According to r2SCAN, CrPd₉Au₂ in No. 123 has an energy above hull (E_hull) of 2 meV per atom, an atomization energy per atom of 4.03 eV/atom, a DOS(EF) of 1.29 per eV per atom, an unrenormalised electronic heat capacity coefficient of 36.5 mJ/(mol K²), a volumetric mass density of 12.73 g/cm3 and an energy of formation including the spin-orbit interaction of -0.098 eV/atom.
At the r2SCAN+rVV10 level, In₂Se₅ in No. 87 shows a CV at 50 K of 73.5 J/(mol K), a CV at 100 K of 128.8 J/(mol K), a CV at 200 K of 160.3 J/(mol K), a CV at 298 K of 168.0 J/(mol K), a CV at 600 K of 172.9 J/(mol K) and a CV at 1000 K of 174.3 J/(mol K).
At the r2SCAN level, Ca₃TaO₆ in No. 148 shows an energy above hull (E_hull) of 93 meV per atom, an atomization energy per atom of 6.18 eV/atom, a DOS(EF) of 0.75 per eV per atom, an unrenormalised electronic heat capacity coefficient of 17.7 mJ/(mol K²), a volumetric mass density of 4.60 g/cm3 and an energy of formation including the spin-orbit interaction of -3.059 eV/atom.
According to r2SCAN, YZn in No. 62 has an energy above hull (E_hull) of 26 meV per atom, an atomization energy per atom of 3.16 eV/atom, a DOS(EF) of 0.64 per eV per atom, an unrenormalised electronic heat capacity coefficient of 3.00 mJ/(mol K²) and a volumetric mass density of 5.48 g/cm3.
At the PBEsol+DMFT level, Co₂AuSn₄ in No. 166 shows an electronic specific heat coefficient of 10.570 mJ/(mol K²).
According to a learned potential, harmonic, at constant volume, without any electrons' part, on a structure that the potential relaxed and DFT didn't, Ba15CaHf16O48 in Cm (element: Ca) has a harmonic phonon heat capacity at 298 K calculated with a machine-learned potential of 1648 J/(mol K).
At the r2SCAN level, HfZrCS in P63mc shows an energy above hull (E_hull) of 0.0 meV per atom, an atomization energy per atom of 7.18 eV/atom, a DOS(EF) of 0.16 per eV per atom, an unrenormalised electronic heat capacity coefficient of 1.48 mJ/(mol K²), a volumetric mass density of 8.58 g/cm3 and an energy of formation including the spin-orbit interaction of -1.522 eV/atom.
At the r2SCAN level, FeCo2AuN in P4/mmm shows an energy above hull (E_hull) of 62 meV per atom, an atomization energy per atom of 4.49 eV/atom, a DOS(EF) of 0.56 per eV per atom, an unrenormalised electronic heat capacity coefficient of 6.55 mJ/(mol K²), a volumetric mass density of 11.25 g/cm3 and an energy of formation including the spin-orbit interaction of -0.038 eV/atom.
At the self-consistent phonons (a learned potential corrected by r2SCAN+rVV10, on DFT's structure as the potential relaxed it when warm) level, Sr2CdBiAs in Cmc21 shows a vibrational entropy at 300 K by SCPH in a potential corrected to r2SCAN of 227.0 J/(mol K), a vibrational free energy at 300 K from SCPH with an r2SCAN-corrected potential of -62.0 meV per atom, a SCPH atomic volume at 300 K using an r2SCAN-corrected potential of 31.63 Å^3/atom and an anharmonicity measure σ at 300 K from SCPH with an r2SCAN+rVV10-corrected potential of 0.24.
According to r2SCAN, harmonic, tantalum(IV) carbide (TaC) in No. 194 has an ω_upper/ω_lower of the lowest phonon gap (r2SCAN, 1 for no gap) of 2.64, a zero-point energy (r2SCAN) of 70.3 meV per atom and a vibrational entropy S_vib at 298 K (r2SCAN) of 41.6 J/(mol K). Experiment gives TaC (Fm-3m) a standard entropy of 42.373 J/(mol K) (single crystal, 298.15 K).
At the r2SCAN level, Ti4CuAg in P4/mmm shows an energy above hull (E_hull) of 0.0 meV per atom, an atomization energy per atom of 4.33 eV/atom, a DOS(EF) of 0.57 per eV per atom, an unrenormalised electronic heat capacity coefficient of 7.98 mJ/(mol K²) and a volumetric mass density of 6.22 g/cm3.
According to r2SCAN, TlBe₂(BO₃)F₂ in No. 155 has a CV at 50 K of 39.6 J/(mol K), a CV at 100 K of 66.6 J/(mol K), a CV at 200 K of 108.9 J/(mol K), a CV at 298 K of 140.4 J/(mol K), a CV at 600 K of 190.8 J/(mol K) and a CV at 1000 K of 210.6 J/(mol K).
At the r2SCAN+rVV10 level, amorphous N55Si45 at 2.805 g/cm³ (remark: a learned potential made the glass) shows a vibrational entropy (300 K) of 1.26 k_B per atom and a zero-point energy per atom of 105 meV per atom.
According to r2SCAN, Ba₄Ag₂Au in No. 12 has an energy above hull (E_hull) of 17 meV per atom, an atomization energy per atom of 2.85 eV/atom, a DOS(EF) of 0.76 per eV per atom, an unrenormalised electronic heat capacity coefficient of 12.53 mJ/(mol K²), a volumetric mass density of 5.45 g/cm3 and an energy of formation including the spin-orbit interaction of -0.373 eV/atom.
At the r2SCAN level, Mn₆CoIr in No. 38 shows an energy above hull (E_hull) of 46 meV per atom, an atomization energy per atom of 4.12 eV/atom, a DOS(EF) of 0.45 per eV per atom, an unrenormalised electronic heat capacity coefficient of 8.48 mJ/(mol K²), a volumetric mass density of 8.87 g/cm3 and an energy of formation including the spin-orbit interaction of -0.219 eV/atom.
According to r2SCAN, Ba₃Ga₂Al₃ in No. 194 has a CV at 50 K of 84.8 J/(mol K), a CV at 100 K of 144.8 J/(mol K), a CV at 200 K of 181.6 J/(mol K), a CV at 298 K of 191.2 J/(mol K), a CV at 600 K of 197.6 J/(mol K) and a CV at 1000 K of 198.4 J/(mol K).
According to PBEsol+DMFT, NiAg₂CuIn₂ in No. 156 (-4.5% (0001) biaxial strain) has an electronic specific heat coefficient of 5.166 mJ/(mol K²).
At the r2SCAN level, Pd12CuB4 in Im-3 shows an energy above hull (E_hull) of 68 meV per atom, an atomization energy per atom of 4.77 eV/atom, a DOS(EF) of 0.42 per eV per atom, an unrenormalised electronic heat capacity coefficient of 17.0 mJ/(mol K²) and a volumetric mass density of 9.91 g/cm3.
At the PBEsol+DMFT level, LaZrPd₂Ge₂ in No. 164 shows an electronic specific heat coefficient of 7.164 mJ/(mol K²).
At the PBEsol+DMFT level, ScNiZnAl in No. 44 shows an electronic specific heat coefficient of 4.988 mJ/(mol K²).
According to r2SCAN, Ti₃IrPtIn₃ in No. 174 has an energy above hull (E_hull) of 2 meV per atom, an atomization energy per atom of 4.88 eV/atom, a DOS(EF) of 0.49 per eV per atom, an unrenormalised electronic heat capacity coefficient of 9.12 mJ/(mol K²), a volumetric mass density of 10.16 g/cm3 and an energy of formation including the spin-orbit interaction of -0.624 eV/atom.
According to r2SCAN, Ti₂GaN MAX phase has a Cp at 300 K of 83.2 J/(mol K), a specific heat c at T = 300 K of 0.463 J/(g K) and an electronic contribution to the heat capacity of 1.2 J/(mol K).
At the r2SCAN level, Ba₃Pt₂O₉ in No. 167 shows a S_vib(50 K) of 42 J/(mol K), a S_vib(100 K) of 119 J/(mol K), a S_vib(200 K) of 255 J/(mol K), a S_vib(298 K) of 361 J/(mol K), a S_vib(600 K) of 580 J/(mol K) and a S_vib(1000 K) of 752 J/(mol K).
At the r2SCAN level, Zr₄Mo₃ in No. 191 shows an energy above hull (E_hull) of 43 meV per atom, an atomization energy per atom of 5.71 eV/atom, a DOS(EF) of 0.98 per eV per atom, an unrenormalised electronic heat capacity coefficient of 16.17 mJ/(mol K²) and a volumetric mass density of 7.90 g/cm3.